* Mn14FeCo (space group P4/mmm): r²SCAN normalized volume derivative of the magnetic moment, (V/M)(dM/dV) 0.79, bulk modulus 75.0 GPa
* TbMn2 (space group Cmcm, #63): r²SCAN (remark: 4f moments left out) normalized volume derivative of the magnetic moment, (V/M)(dM/dV) 0.72, bulk modulus 53.6 GPa